When Mg2Cd2Se3Te (space group Pm, monoclinic) is calculated with optB88-vdW, the effective mass of electrons is 0.12 m_0.
We ran r²SCAN on Ti4ZnGa3 (space group Fmmm, orthorhombic) and found that its unsigned quadrupole coupling constant (QCC) of Zn is 14.8 MHz and its Zn NQR frequency ν_NQR (highest line) is 4.44 MHz.
We ran r2SCAN shifted to the HSE06 gap on PbCrIO6 (space group P312, trigonal) and found that its refractive index for 589 nm light polarised normal to the c axis is 2.17 and its c-axis refractive index at 589 nm is 2.09.
When LaHgS2 (space group Pmma, orthorhombic) is calculated with PBEsol, the lowest ω_opt(Γ) (< 0 if imaginary) is -206.2 cm⁻¹.
We ran r²SCAN on CaAgP3O9 (space group P-1, triclinic) and found that its elastic constant C44 is 24.4 GPa, its elastic constant C55 is 23.0 GPa, its elastic constant C66 is 24.2 GPa, its elastic constant C14 is 6.6 GPa, its elastic constant C15 is 0.3 GPa and its elastic constant C16 is -24.7 GPa.
When B12SiC (space group R3m, rhombohedral) is calculated with HSE06, the V/N is 7.9 Å3/atom.
When BaZn2Si2(101) (space group I4/mmm, tetragonal) (terminated by a half layer of Ba over Zn) is calculated with r²SCAN, the surface energy σ is 0.84 J m⁻².
When F-43m GaAs(110) on Pnma ScAlO3(100) is calculated with r2SCAN+rVV10 with HSE06 band edges, the valence-band edge of GaAs above that of ScAlO3 is 3.44 eV and the conduction-band edge of GaAs above that of ScAlO3 is -1.79 eV.